DFT results

r2SCAN+rVV10 run on SrBi2Se4 in R-3m, #166 finished: energy of formation = -1.0 eV/atom
rSCAN run on Na2InBiBr6 in R3, #146 (remark: doubtful: it includes the strain energy of another functional's geometry) finished: energy of formation = -1.3 eV/atom
DFT-r2SCAN run on WBe8Sn3Si4P16 in I-4, #82 finished: energy of formation = -0.3 eV/atom
DFT-r2SCAN run on HoRh3B2 in P6/mmm, #191 finished: energy of formation = -0.8 eV/atom
DFT-r2SCAN run on TiAu6 in P21/m, #11 finished: energy of formation = -0.2 eV/atom
DFT-r2SCAN run on YIr2Al3 in P6/mmm, #191 finished: energy of formation = -0.9 eV/atom
r2SCAN+U run on Li3Mn3Ti2O10 in P-1, #2 finished: energy of formation = -2.5 eV/atom
DFT-r2SCAN run on SrNiSi in P21/c finished: energy of formation = -0.6 eV/atom
SCAN+rVV10 run on Hf2CN4 in P-3m1, #164 finished: energy of formation = -1.4 eV/atom
r2SCAN+U run on Cr3Ti4(PO4)6 in P-1, #2 finished: energy of formation = -2.7 eV/atom
DFT-PBEsol run on BaRh3Ni2 in P6/mmm, #191 finished: energy of formation = 0.0 eV/atom
DFT-r2SCAN run on YCrSe3 in Pnma, #62 finished: energy of formation = -1.5 eV/atom
DFT-PBEsol run on LiTl8YCu6F24 in Pm-3, #200 finished: energy of formation = -1.9 eV/atom
DFT-r2SCAN run on Fe3Ni3Pt2 in Pmmm, #47 finished: energy of formation = -0.2 eV/atom
r2SCAN+rVV10 run on Ag6Be3SnMoSiTe12 in Cm, #8 finished: energy of formation = -0.1 eV/atom
DFT-r2SCAN run on Cr2GeS4 in Fd-3m, #227 finished: energy of formation = -0.7 eV/atom
DFT-r2SCAN run on CaRuGe3 in P63/mmc finished: energy of formation = -0.4 eV/atom
r2SCAN+rVV10 run on Rb4Ce3ScTe8 in R-3m finished: energy of formation = -1.6 eV/atom
r2SCAN+rVV10 run on Cs2Cu2USe4 in C2/m, #12 finished: energy of formation = -1.2 eV/atom
HSE06+D3 run on CdAu2SiTe4 in I-42m, #121 finished: energy of formation = -0.1 eV/atom
optB86b-vdW run on LuCuO2 in R-3m, #166 finished: energy of formation = -2.5 eV/atom
DFT-PBEsol run on Ag2Sc2Te3Se in Pc, #7 finished: energy of formation = -0.7 eV/atom
DFT (LDA) run on Y2STeH2 in P-3m1, #164 finished: energy of formation = -1.5 eV/atom
DFT-r2SCAN run on Cs3CdO2(NO3) in P-1, #2 finished: energy of formation = -1.1 eV/atom